Simulation summary

PdSe$_{2}$ (R-3m) | r2SCAN+rVV10 | spectral width of the hyperbolic regime 0.00 eV | interband ε$_{2}$ averaged over 800–2500 nm 18
LaNi$_{2}$Ir (R-3m) | r2SCAN | spectral width of the hyperbolic regime 0.00 eV | interband ε$_{2}$ averaged over 800–2500 nm 36
Ta$_{2}$Nb$_{8}$Rh (C2/m) | r2SCAN | spectral width of the hyperbolic regime 0.00 eV | interband ε$_{2}$ averaged over 800–2500 nm 59
Mg$_{6}$AuZn$_{5}$ (P2/m) | r2SCAN | spectral width of the hyperbolic regime 0.00 eV | interband ε$_{2}$ averaged over 800–2500 nm 59
Sr$_{3}$Au$_{2}$Ga$_{4}$ (C2/m) | r2SCAN | spectral width of the hyperbolic regime 0.00 eV | interband ε$_{2}$ averaged over 800–2500 nm 28
ScZrS$_{3}$ (P-6c2) | r2SCAN | spectral width of the hyperbolic regime 0.73 eV | interband ε$_{2}$ averaged over 800–2500 nm 2.9
Sr$_{4}$Cu$_{3}$Ag (Pmm2) | r2SCAN | spectral width of the hyperbolic regime 0.00 eV | interband ε$_{2}$ averaged over 800–2500 nm 25
Sc$_{6}$C$_{2}$AsSe$_{3}$ (C2/m) | r2SCAN | spectral width of the hyperbolic regime 0.00 eV | interband ε$_{2}$ averaged over 800–2500 nm 1.2